DFT results

PBEsol gives Ni₇PdFe₄ (P1̄, no. 2) a unit-cell volume of 133.0 Å³ and a number of atoms in the cell of 12.

PBEsol predicts that Y5Bi4Te (I4/m) has a unit-cell volume (20 atoms) of 598.2 Å³.

MACE-MPA-0 (machine-learned potential) gives Al₁₂P₆BiSb₄As (Cm, no. 8) a unit-cell volume (48 atoms) of 1170 Å³.

PBE predicts that La₂Pb₃Br₁₂ (P3̄, no. 147) has a unit-cell volume of 541.3 Å³ and a number of formula units Z of 1.